DFT-r2SCAN gives orthorhombic CaIr2Zn5 [Immm] a plasma energy ħω_p of 4.81 eV, an RMS Fermi velocity of 6.87 ×10⁵ m/s, a product of electrical resistivity ρ and carrier mean free path λ of 15.5 ×10⁻¹⁶ Ω m², a lowest Drude plasma frequency of 4.74 eV, an ω_p,max of 4.94 eV and a product of bulk resistivity and mean free path (ρ_0λ) along the optimal axis of 15.3 ×10⁻¹⁶ Ω m².

DFT-r2SCAN gives Y6CoAs2 [Imm2] a plasma energy ħω_p of 1.27 eV, an RMS Fermi velocity of 1.82 ×10⁵ m/s, a product of electrical resistivity ρ and carrier mean free path λ of 61.6 ×10⁻¹⁶ Ω m², a lowest Drude plasma frequency of 1.06 eV, an ω_p,max of 1.56 eV and a product of bulk resistivity and mean free path (ρ_0λ) along the optimal axis of 41.1 ×10⁻¹⁶ Ω m².